At the rev-vdW-DF2 level, TaPd2Cu (I4/mmm) shows an E_f of -0.32 eV per atom.
According to revPBE, WCl6 (R-3) (remark: it relaxed far from the starting structure) has an E_f of -0.88 eV per atom. When it is measured, the formation enthalpy is -141.9 kcal/mol (298 K).
At the r2SCAN level, Na2MgZrS4 (P2/m) shows an E_f of -1.70 eV per atom.
At the r2SCANh level, Al5As3Se3 (Pmm2) shows an E_f of -0.83 eV per atom.
According to SevenNet-l3i5+D3(BJ) (machine-learned potential), CsRb3Te2 (P-4m2) has an E_f of -1.02 eV per atom.
According to r2SCAN, Pr2Be2GeO7 (P-421m) has an E_f of -3.05 eV per atom.
At the PET-OMat-S (machine-learned potential) level, InSnCu2 (P-3m1) (P-3m1 configuration, 25% heteroatomic pairs) shows an E_f of 0.01 eV per atom.
According to PET-OMat-S (machine-learned potential), HfRh2Ga (I4/mmm) has an E_f of -0.91 eV per atom.
At the r2SCAN level, Sc6Co2Pd (Immm) shows an E_f of -0.31 eV per atom.
According to r2SCAN+rVV10, Na2Mo3Te3O16 (C2) has an E_f of -1.78 eV per atom.
According to rev-vdW-DF2, Si24OSe47 (P1) has an E_f of -0.41 eV per atom.
According to r2SCAN, Y6Rh2Ge (Immm) has an E_f of -0.65 eV per atom.